Calculated properties

| Formula | Space group | Functional | Result |
|---|---|---|---|
| Mg3MnC | P3m1 | r²SCAN | unit cell volume 81.15 Å³; number of atoms in the cell 5 |
| Cd2GeSiAs2P2 | #5 | r2SCAN+SOC | unit cell volume (16 atoms) 370.5 Å³ |
| ZrMoN2 | P-6m2 | PET-OMat-S (machine-learned potential) | conventional cell volume (4 atoms) 51.45 Å³ |
| CdAlBiTe | #160 | HSE | cell volume V (hexagonal axes) 401.8 Å³; number of atoms in the cell 12 |